| crystal | space group | method | result |
|---|---|---|---|
| Sc2ZrTaNi8Ga4 | Imm2 | DFT-PBEsol | unit-cell volume (32 atoms) 442.4 Å³ |
| Nb2SnC MAX phase | - | r2SCANh | unit cell volume (8 atoms) 126.0 Å³ |
| Mg15SnTe8S8 | C2 | HSEsol | volume of the unit cell (Z = 2) 1759 Å³ |
| Sc2Pb4NbBiO12 | Pmm2 | SevenNet-0 (machine-learned potential) | volume of the conventional unit cell (Z = 1) 297.3 Å³ |
| BiInSe3 | R3m | r2SCAN+rVV10 | unit cell volume (hexagonal axes) 441.6 Å³; number of formula units Z 3 |
| ErSc4SbAs4 | I4/m | DFT-r2SCAN | unit-cell volume 444.6 Å³; number of formula units Z 2; volume per atom 22.23 Å³ |
| LaAuS2 | Pc | DFT-r2SCAN | unit cell volume (Z = 2) 227.2 Å³; volume per atom 28.40 Å³ |
| Ba7InTa16O48 | Cm | B3LYP | unit-cell volume 2305 Å³; number of atoms in the cell 144 |
| Cd2SiGeAs4 | I-4 | SevenNet-0 (machine-learned potential) | cell volume 411.1 Å³; number of formula units Z 2; volume per atom 25.69 Å³ |
| CuTaO3 | Cmcm | DFT-HSE06 | unit-cell volume (Z = 8) 444.0 Å³; volume per atom 11.10 Å³ |
| SrMgO2 | P4/nmm | DFT-PBEsol | conventional cell volume 108.3 Å³; number of formula units Z 2 |
| CdSnF6 | R-3 | DFT-PBE | unit cell volume (hexagonal axes) 406.9 Å³; number of formula units Z 3 |
| RbBO2 | R-3c | r2SCAN+rVV10 | cell volume V (hexagonal axes) 1126 Å³; number of formula units Z 18; volume per atom 15.64 Å³ |
| Ag5Cu3 | Amm2 | EAM (force field) | unit cell volume 247.4 Å³; number of atoms in the cell 16 |
| Pt3SeTe5 | P31m | DFT-PBEsol | conventional cell volume 212.7 Å³; number of formula units Z 1; volume per atom 23.63 Å³ |
| LiSi | Immm | SCAN | unit cell volume (8 atoms) 151.7 Å³ |
| Hf2RhZn3 | P4mm | DFT-r2SCAN | unit-cell volume (6 atoms) 98.36 Å³; volume per atom 16.39 Å³ |
| Mo2Ru2CN | Pm | PET-OMat-S (machine-learned potential) | unit cell volume (Z = 1) 69.68 Å³; volume per atom 11.61 Å³ |
| Mg6La4CdAg | Fmm2 | DFT-HSE06 | volume of the unit cell 1336 Å³; number of atoms in the cell 48 |
| C2N4O4Te3 | C2/c | rVV10 | volume of the conventional unit cell (52 atoms) 898.1 Å³; volume per atom 17.27 Å³ |
| Sn2MoO7 | Ibam | r2SCAN+rVV10 | cell volume V 575.2 Å³; number of formula units Z 4 |
| NaCaCdAs | F-43m | DFT (LDA) | unit cell volume (Z = 4) 355.2 Å³; volume per atom 22.20 Å³ |
| Ti3Cu5 | P4/mmm | SevenNet-l3i5 (machine-learned potential) | unit cell volume (Z = 1) 110.1 Å³ |
| HgTiPt6 | P4/mmm | DFT-r2SCAN | volume of the conventional unit cell 126.1 Å³; number of atoms in the cell 8 |
| BaCu2O4 | I41/a | r2SCAN+D3(BJ) | volume of the conventional unit cell 367.4 Å³; number of formula units Z 4 |
| NbV2B6 | P6/mmm | PET-OMAD-S (machine-learned potential) | unit-cell volume (9 atoms) 73.82 Å³ |
| KI2 | R-3m | optPBE-vdW | volume of the conventional unit cell (hexagonal axes, 18 atoms) 977.2 Å³ |
| Co3Cu3Al2 | Amm2 | MACE-MPA-0 (machine-learned potential) | volume of the conventional unit cell 188.7 Å³; number of formula units Z 2; volume per atom 11.80 Å³ |
| Y3Co2Al7 | R-3m | DFT-r2SCAN | volume of the unit cell (hexagonal axes) 650.9 Å³; number of atoms in the cell 36 |
| YFeNi4Se8 | F-43m | DFT-PBE | unit cell volume 1162 Å³; number of atoms in the cell 56; volume per atom 20.75 Å³ |
| SnWS4 | P3m1 | rev-vdW-DF2 | volume of the unit cell 123.2 Å³; number of atoms in the cell 6; volume per atom 20.54 Å³ |
| TiWCu | P4/nmm | DFT-r2SCAN | volume of the conventional unit cell 87.30 Å³; number of atoms in the cell 6 |